Calculated properties

Compound & Space group & Theory & Result \\
\hline
C₁₅H₁₄N₄O₆ & P1̄, #2 & r2SCAN+rVV10 & volume of the unit cell (78 atoms) 714.5 Å³ \\
ScCoAl5 & P4/mmm & r2SCAN & cell volume 111.6 Å³; number of formula units Z 1 \\
LiSrAl3N4 & P-1 & HSE06+D3 & unit cell volume 396.7 Å³; number of formula units Z 4 \\
Zr3Ta3N & Fd-3m & r2SCAN & volume of the conventional unit cell (Z = 16) 2012 Å³ \\
Mn8Ge & I4/mmm & vdW-DF2 & unit cell volume 212.7 Å³; number of atoms in the cell 18 \\
ZrTi2Co6Ge3 & Immm & PBEsol & conventional cell volume 299.3 Å³; number of formula units Z 2; volume per atom 12.47 Å³ \\
Ga1 Mg3 Zn1 & P1, #1 & r2SCAN & unit cell volume (10 atoms) 193.3 Å³; volume per atom 19.33 Å³ \\
P2 Pt1 & P3̄m1, #164 & PBE+D3(BJ) & unit-cell volume 43.41 Å³; number of atoms in the cell 3; volume per atom 14.47 Å³ \\
RuIrNi2Al4 & R-3m & SevenNet-0 (machine-learned potential) & cell volume V (hexagonal axes) 310.6 Å³; number of atoms in the cell 24 \\
O8 Si3 Sn1 & Immm, #71 & SevenNet-l3i5 (machine-learned potential) & unit cell volume (24 atoms) 218.2 Å³; volume per atom 9.092 Å³ \\
Au1 Ni1 & R3̄m, #166 & PET-OMat-S (machine-learned potential) & unit cell volume (hexagonal axes) 87.15 Å³; number of atoms in the cell 6; volume per atom 14.52 Å³ \\
Ge3 Nb1 Si1 Ti1 & C2, #5 & PBEsol & conventional cell volume 183.4 Å³; number of formula units Z 2; volume per atom 15.28 Å³ \\